hexagonal AlN (11-20) deposited on orthorhombic Si2N2O (100), fit 3
functional: r²SCAN+rVV10
smallest cross-interface atomic separation: 1.75 Å

P63/mmc Nb4AlC3(0001) on R-3c AlF3(0001)
functional: r²SCAN+rVV10
smallest cross-interface atomic separation: 1.79 Å
interfacial dipole energy: -2.00 eV

tetragonal W5Si3 (110) deposited on cubic GaSb (110)
functional: r²SCAN+rVV10
smallest cross-interface atomic separation: 2.39 Å
interfacial dipole energy: 0.30 eV

I4/mmm WSi2(001) on I4/mmm SrO2(001)
functional: r²SCAN+rVV10
smallest cross-interface atomic separation: 1.54 Å
interfacial dipole energy: -0.497 eV

P-6m2 WN(10-10) on Fd-3m Si(100)
functional: r²SCAN+rVV10
smallest cross-interface atomic separation: 1.80 Å
interfacial dipole energy: 0.39 eV

tetragonal NbAs (001) deposited on tetragonal Ti4O5 (001)
functional: r²SCAN+rVV10
smallest cross-interface atomic separation: 2.28 Å
Φ(NbAs) − Φ(Ti4O5): 2.32 eV

R-3m RbDyO2(10-14) on I-42d SiO2(110)
functional: r²SCAN+rVV10
smallest cross-interface atomic separation: 1.60 Å

orthorhombic Pd3S (001) deposited on cubic ZnS (110)
functional: r²SCAN+rVV10
smallest cross-interface atomic separation: 2.33 Å